Computed values

Hf4Zn2CN [P-3m1] was studied in r²SCAN, where its unit cell volume equals 127.3 Å³, its number of formula units Z equals 1 and its volume per atom equals 15.91 Å³. Within GGA-PBEsol, CrGeO2 [R-3m] is found to have a unit cell volume (hexagonal axes, Z = 3) of 140.6 Å³. ordered GaTe0.5Se0.5 [P3m1] was studied in PBE+D3, where its cell volume equals 225.4 Å³ and its number of atoms in the cell equals 8. ZnSnBiAs [R3m] was studied in r2SCAN+rVV10, where its volume of the conventional unit cell (hexagonal axes) equals 355.3 Å³, its number of formula units Z equals 3 and its volume per atom equals 29.61 Å³. KLi2F3 [I4/mmm] was studied in r2SCAN-L, where its unit cell volume equals 135.1 Å³ and its number of atoms in the cell equals 12. Within BEEF-vdW, LaPtSbO6 [P312] is found to have a cell volume V (9 atoms) of 129.8 Å³. TlHoSe2 [R-3m] was studied in r2SCAN+rVV10, where its unit cell volume (hexagonal axes) equals 337.6 Å³ and its number of atoms in the cell equals 12. Within GGA-PBE, Cd3In2GeO8 [Cm] is found to have a conventional cell volume (28 atoms) of 394.6 Å³. Within r2SCAN+rVV10, AlGe2AsO8 [Cmmm] is found to have a unit cell volume (24 atoms) of 217.7 Å³. Within GGA-PBE, Y2Fe3GeSi [Pmma] is found to have a volume of the unit cell of 245.0 Å³ and a number of formula units Z of 2. half-Heusler ScNiBi was studied in r²SCAN, where its unit cell volume (12 atoms) equals 239.4 Å³. CaIrSi3 [I4mm] was studied in r²SCAN, where its volume of the conventional unit cell equals 173.0 Å³ and its number of formula units Z equals 2.